First-principles data

monoclinic Ag3CrF7 [Cm, monoclinic]; DFT (PBEsol); unit cell volume (22 atoms): 299.9 Å³; volume per atom: 13.63 Å³
rhombohedral HBO2 [R3, rhombohedral]; DFT (r2SCAN); unit cell volume (hexagonal axes): 266.4 Å³; number of atoms in the cell: 36; volume per atom: 7.400 Å³
rhombohedral ScBiFe2O6 [R3, rhombohedral]; DFT (PBE); volume of the conventional unit cell (hexagonal axes, 30 atoms): 357.7 Å³
VH [I-4m2]; DFT (r2SCAN); unit cell volume: 32.96 Å³; number of formula units Z: 2; volume per atom: 8.240 Å³
rhombohedral Ni3PtO6 [R3, rhombohedral]; DFT (r2SCAN); unit cell volume (hexagonal axes): 291.0 Å³; number of formula units Z: 3
rhombohedral NaLiNb2O6 [R3, rhombohedral]; MACE-MPA-0 (machine-learned potential); cell volume V (hexagonal axes): 359.7 Å³; number of formula units Z: 3
triclinic Cu16Al16SnTe15S16 [P1, triclinic]; B3LYP; volume of the unit cell (Z = 1): 1530 Å³
orthorhombic Nb2O5 [Pmm2, orthorhombic]; PET-OMat-S (machine-learned potential); cell volume V: 182.6 Å³; number of formula units Z: 2